Q: What does r2SCAN+rVV10 give for α-Rb2Te (Pnma)?
A: The principal EFG component Vzz at the Te site is 1.88 ×10²¹ V/m² and the asymmetry parameter η of the Te EFG tensor is 0.83.

Q: What does r2SCAN+rVV10 give for monoclinic C₁₆H₁₂F₄N₂ (P2₁/c, monoclinic)?
A: The principal EFG component Vzz at the N site is -9.59 ×10²¹ V/m², the asymmetry parameter η of the N EFG tensor is 0.30, the N quadrupolar coupling constant CQ (absolute value) is 4.74 MHz and the N NQR frequency ν_NQR (highest line) is 3.91 MHz.

Q: What does DFT (r2SCAN) give for tetragonal ScIr₂Zn (P4/mmm, tetragonal)?
A: The principal EFG component Vzz at the Sc site is -1.45 ×10²¹ V/m², the asymmetry parameter η of the Sc EFG tensor is 0.00, the Sc quadrupolar coupling constant CQ (absolute value) is 7.69 MHz, the Sc NQR frequency ν_NQR (highest line) is 1.65 MHz, the principal EFG component Vzz at the Zn site is -0.91 ×10²¹ V/m² and the asymmetry parameter η of the Zn EFG tensor is 0.00.

Q: What does DFT (r2SCAN) give for tetragonal strontium copper borate (I4/mcm, tetragonal)?
A: The principal EFG component Vzz at the Sr site is 0.125 ×10²¹ V/m², the asymmetry parameter η of the Sr EFG tensor is 0.27, the Sr quadrupolar coupling constant CQ (absolute value) is 0.921 MHz, the Sr NQR frequency ν_NQR (highest line) is 0.153 MHz, the principal EFG component Vzz at the Cu site is -5.19 ×10²¹ V/m² and the asymmetry parameter η of the Cu EFG tensor is 0.30.

Task: estimate the DFT (r2SCAN) result for SrPdGaGe2 (I-4m2).
Answer: principal EFG component Vzz at the Ge site -6.97 ×10²¹ V/m², asymmetry parameter η of the Ge EFG tensor 0.67, Ge quadrupolar coupling constant CQ (absolute value) 33.0 MHz and Ge NQR frequency ν_NQR (highest line) 5.30 MHz

Task: estimate the DFT (r2SCAN) result for BaBi2B4O10 (P21/c).
Answer: principal EFG component Vzz at the Ba site 5.81 ×10²¹ V/m², asymmetry parameter η of the Ba EFG tensor 0.97, Ba quadrupolar coupling constant CQ (absolute value) 33.2 MHz and Ba NQR frequency ν_NQR (highest line) 19.0 MHz

Q: What does r2SCAN+rVV10 give for rhombohedral K₂HgZrI₆ (R3, rhombohedral)?
A: The principal EFG component Vzz at the Zr site is 0.41 ×10²¹ V/m², the asymmetry parameter η of the Zr EFG tensor is 0.00, the Zr quadrupolar coupling constant CQ (absolute value) is 1.74 MHz and the Zr NQR frequency ν_NQR (highest line) is 0.522 MHz.

Q: What does r2SCAN+rVV10 give for tetragonal Ba₇SnBi₂O₂ (I4/mmm, tetragonal)?
A: The principal EFG component Vzz at the O site is 2.62 ×10²¹ V/m², the asymmetry parameter η of the O EFG tensor is 0.00, the O quadrupolar coupling constant CQ (absolute value) is 1.62 MHz and the O NQR frequency ν_NQR (highest line) is 0.486 MHz.

Task: estimate the r2SCAN+U+rVV10 result for monoclinic Cs₆ZnCoO₅ (Cm, monoclinic).
Answer: principal EFG component Vzz at the Zn site 20.0 ×10²¹ V/m², asymmetry parameter η of the Zn EFG tensor 0.12, Zn quadrupolar coupling constant CQ (absolute value) 58.9 MHz, Zn NQR frequency ν_NQR (highest line) 17.6 MHz, principal EFG component Vzz at the Co site 4.96 ×10²¹ V/m² and asymmetry parameter η of the Co EFG tensor 0.77

Q: What does DFT (r2SCAN) give for tetragonal Ti₃AuGa₂ (P4/mmm, tetragonal)?
A: The principal EFG component Vzz at the Ga site is -8.56 ×10²¹ V/m², the asymmetry parameter η of the Ga EFG tensor is 0.00, the Ga quadrupolar coupling constant CQ (absolute value) is 35.4 MHz and the Ga NQR frequency ν_NQR (highest line) is 17.7 MHz.

Q: What does r2SCAN+rVV10 give for orthorhombic MnSn₃Te₄ (Cmmm, orthorhombic)?
A: The principal EFG component Vzz at the Mn site is 0.58 ×10²¹ V/m², the asymmetry parameter η of the Mn EFG tensor is 0.82, the Mn quadrupolar coupling constant CQ (absolute value) is 4.66 MHz and the Mn NQR frequency ν_NQR (highest line) is 1.27 MHz.

Task: estimate the DFT (r2SCAN) result for tetragonal CaBi(AsO₄)₂ (I4̄, tetragonal).
Answer: principal EFG component Vzz at the Ca site -0.01 ×10²¹ V/m², principal EFG component Vzz at the Bi site 6.88 ×10²¹ V/m², asymmetry parameter η of the Bi EFG tensor 0.00, Bi quadrupolar coupling constant CQ (absolute value) 70.2 MHz and Bi NQR frequency ν_NQR (highest line) 11.7 MHz

Task: estimate the r2SCAN+rVV10 result for orthorhombic La₂USe₅ (Pnma, orthorhombic).
Answer: principal EFG component Vzz at the La site 6.80 ×10²¹ V/m², asymmetry parameter η of the La EFG tensor 0.24, La quadrupolar coupling constant CQ (absolute value) 33.9 MHz and La NQR frequency ν_NQR (highest line) 7.21 MHz

Task: estimate the r2SCAN+rVV10 result for monoclinic Cd(NH₃)₂I₂ (C2/m, monoclinic).
Answer: principal EFG component Vzz at the I site -16.2 ×10²¹ V/m², asymmetry parameter η of the I EFG tensor 0.21, I quadrupolar coupling constant CQ (absolute value) 270 MHz and I NQR frequency ν_NQR (highest line) 80.2 MHz